At the SevenNet-l3i5 (machine-learned potential) level, cubic VCr2Mn [F-43m] shows a polycrystalline longitudinal elastic wave velocity vl of 6.790 km/s, a shear sound speed (polycrystalline) of 2.842 km/s and a Debye temperature from elastic constants of 421.3 K.

At the PBEsol level, tetragonal MnAgZnIn [P4mm] (remark: doubtful: it relaxed to a cell whose proportions differ from the given one's by over 8%) shows a polycrystalline longitudinal elastic wave velocity vl of 3.843 km/s, a shear sound speed (polycrystalline) of 1.942 km/s and a Debye temperature from elastic constants of 257.9 K.

According to PET-OMat-S (machine-learned potential), CsCl-type CuTi has a polycrystalline longitudinal elastic wave velocity vl of 5.206 km/s, a shear sound speed (polycrystalline) of 2.406 km/s and a Debye temperature from elastic constants of 330.6 K. In experiments on Cu0.5Ti0.5 (alloy, amorphous), the Debye temperature is 326 K (calorimetric, melt-spun ribbon, from low-temperature T^3 term, pulse calorimetry).

According to HISS, orthorhombic Ga3B2P5 [Imm2] has a polycrystalline longitudinal elastic wave velocity vl of 7.768 km/s, a shear sound speed (polycrystalline) of 4.766 km/s and a Debye temperature from elastic constants of 618.7 K.

At the PET-MAD-S 1.6 (machine-learned potential) level, cubic MgCdIn4O8 [F-43m] shows a polycrystalline longitudinal elastic wave velocity vl of 5.766 km/s, a shear sound speed (polycrystalline) of 2.825 km/s and a Debye temperature from elastic constants of 398.3 K.

At the LDA level, antifluorite Li2O shows a polycrystalline longitudinal elastic wave velocity vl of 9.599 km/s, a shear sound speed (polycrystalline) of 6.029 km/s and a Debye temperature from elastic constants of 1001 K.

According to PBEsol, tetragonal MgTeO4 [I-4] (remark: doubtful: two programs disagree under PBEsol) has a polycrystalline longitudinal elastic wave velocity vl of 2.518 km/s, a shear sound speed (polycrystalline) of 1.412 km/s and a Debye temperature from elastic constants of 167.8 K.

At the PBEsol level, monoclinic Ca2RuRhO6 [C2/m] shows a polycrystalline longitudinal elastic wave velocity vl of 7.005 km/s, a shear sound speed (polycrystalline) of 3.783 km/s and a Debye temperature from elastic constants of 567.1 K.